Computed values

The F(O) defect in moganite (silica) (8f (0.11, 0.16, 0.93), growth conditions giving the lowest defect formation energy) was studied in r2SCAN with HSE06 band edges (remark: further charges may be stable), where its formation energy with the Fermi level at midgap equals 1.04 eV.

Within HSE06+SOC, electron transport in tetragonal N2 O5 Zr4 in I4cm, #108 is found to have an absolute Seebeck coefficient S(T = 900 K) at doping level N = 1e+18 cm⁻³ of -607 μV/K, an absolute Seebeck coefficient S(T = 900 K) at doping level N = 1e+19 cm⁻³ of -410 μV/K, an absolute Seebeck coefficient S(T = 900 K) at doping level N = 1e+20 cm⁻³ of -218 μV/K and an absolute Seebeck coefficient S(T = 900 K) at doping level N = 1e+21 cm⁻³ of -63 μV/K.

Within HSE06, Y2TeSe in R3m (-0.75% uniaxial strain along [11-20]) is found to have a calculated Eg of 0.00 eV.

cubic Nb4 O12 Sr3(110) surface in Im-3, #204 (terminated by 2 O over Sr2Nb2O2) was studied in r2SCAN, where its WF equals 3.07 eV.